* NbTa2Ge3 (P-3m1, No. 164): DFT-r2SCAN conventional cell volume (6 atoms) 107.5 Å³
* SrLa2Zn (P4mm): DFT-r2SCAN conventional cell volume 140.8 Å³, number of atoms in the cell 4, volume per atom 35.21 Å³